First-principles data

formula  symmetry  method  result
trigonal ordered Rb0.5K1.5TeO3  P-3, no. 147  DFT-r2SCAN  electron eff. mass (ab plane) 0.99 mₑ; c-axis electron effective mass 1.9 mₑ
monoclinic KBeScF6  P21/m, no. 11  DFT-r2SCAN  electron effective mass along b 3.2 mₑ; electron effective mass at 7° from the normal to the ab plane 49 mₑ
orthorhombic RbH2SI  Pmma, no. 51  r2SCAN+rVV10  effective electron mass in the a direction 0.40 mₑ; c-axis electron effective mass 0.42 mₑ; electron effective mass along b 0.56 mₑ
monoclinic Ba2Zn2As2O  C2/m, no. 12  DFT-r2SCAN  electron effective mass along b 0.15 mₑ; me* (6° from [001]) 0.61 mₑ; electron effective mass at 6° from the normal to the bc plane 0.97 mₑ
monoclinic ordered BeSiAs1.5P0.5  C2, no. 5  DFT-r2SCAN  electron effective mass at 6° from the normal to the bc plane 0.26 mₑ; me* (6° from [001]) 0.55 mₑ; electron effective mass along b 0.80 mₑ
tetragonal Cs2LiAgCl4  P4mm, no. 99  r2SCAN+rVV10  electron eff. mass (ab plane) 0.41 mₑ; c-axis electron effective mass 0.47 mₑ
CsYbP2O7  P21/c  DFT-r2SCAN  electron effective mass along b 30 mₑ
monoclinic Ag3(AsF6)Br2  C2/m, no. 12  DFT-r2SCAN  electron mass 28° off the [101] direction 0.38 mₑ; electron effective mass along b 0.43 mₑ; electron mass 24° off the [10−1] direction 0.53 mₑ
triclinic Pr5Si2O8(SeO3)3F  P-1, no. 2  DFT-r2SCAN  electron mass 2° off the a-axis 2.3 mₑ; conduction-band effective mass 19° off the ac-plane normal 8.1 mₑ
monoclinic LaTbNBr3  C2/m, no. 12  r2SCAN+rVV10  electron effective mass along b 1.1 mₑ; electron mass 9° off the a-axis 1.4 mₑ; electron effective mass at 9° from the normal to the ab plane 4.9 mₑ
orthorhombic CaLaCuTe2Se  Cmcm, no. 63  r2SCAN+rVV10  effective electron mass in the a direction 0.39 mₑ; c-axis electron effective mass 1.1 mₑ; electron effective mass along b 1.2 mₑ
K2C3O3N3H  Cmcm  DFT-r2SCAN  electron effective mass along b 1.2 mₑ; c-axis electron effective mass 4.4 mₑ
orthorhombic Na2Pb2(CO3)3  Amm2, no. 38  DFT-r2SCAN  effective electron mass in the a direction 0.47 mₑ; electron effective mass along b 0.81 mₑ; c-axis electron effective mass 0.90 mₑ
tetragonal ZnGaAlTe4  I-4, no. 82  r2SCAN+rVV10  electron eff. mass (ab plane) 0.39 mₑ; c-axis electron effective mass 0.47 mₑ
monoclinic copper(II) chromate (CuCrO4)  C2/c, no. 15  DFT-r2SCAN  me* (7° from [001]) 3.1 mₑ; electron effective mass along b 6.6 mₑ; electron effective mass at 7° from the normal to the bc plane 16 mₑ
triclinic SrMgCr(PO4)2  P-1, no. 2  r2SCAN+U  electron mass 18° off the [110] direction 11 mₑ; electron effective mass at 15° from the normal to the ab plane 30 mₑ